With r²SCAN+rVV10, we obtain for monoclinic RbPb2NpBr8 (P2/m) a cell volume per atom of 37.6 Å³/atom.